formula	symmetry	case	method	remark	result
Ca₂BiVO₆	No. 36	Si_V	r2SCAN with HSE06 band edges	further charges may be stable	zero-phonon energy for electron capture at a centre of charge 0 3.45 eV; relaxation energy E_rel (electron capture, initial charge 0) 1.32 eV; mean phonon energy E_ph for capture of an electron by the 0 charge state 61 meV; lower bound on the Huang–Rhys factor S for electron capture in charge state 0 21.8; classical barrier for nonradiative electron capture in the 0 charge state 0.86 eV; emission peak energy for radiative electron capture in charge state 0 2.13 eV
YNi₄Pt	No. 216	-	r²SCAN	-	unsigned on-site spin magnetic moment (Ni, w/ SOC) 0.52 μB; unsigned on-site spin magnetic moment (Pt, w/ SOC) 0.17 μB; total spin magnetic moment with spin-orbit coupling 1.83 μB per formula unit
Rb2TlCo2F7	Imm2	-	r2SCAN+U	-	magnetic moment 0.0 μB/atom
CeRhSb	No. 216	-	r²SCAN	-	energy separation between the two highest valence bands 0.00 eV
Ag2TeCl6	R-3	-	rVV10	without LO-TO splitting	ω_max(Γ) 256 cm-1
Sr₂AsI	No. 166	-	r²SCAN	-	C13 16.63 GPa; C33 44.10 GPa; C44 17.26 GPa; Poisson's ratio (Voigt–Reuss–Hill average) 0.238; longitudinal wave speed c_L in a polycrystal 3.522 km s⁻¹; transverse sound velocity v_t of the polycrystalline aggregate 2.066 km s⁻¹
C₁₈H₂₈Cl₄N₄O₁₀S₂Zn	No. 2	-	r2SCAN+rVV10	-	C 2p electron count per atom (filled states) 2.7; occupied C 2p band center relative to the valence band maximum -5.06 eV; O 2p electron count per atom (filled states) 4.8; occupied O 2p band center relative to the valence band maximum -3.02 eV; S 3p electron count per atom (filled states) 1.5; occupied S 3p band center relative to the valence band maximum -6.69 eV
KBaOF	No. 160	-	r²SCAN	-	E above hull 58 meV/atom; crystal binding energy relative to isolated atoms 4.44 eV per atom; D_calc 4.20 g/cc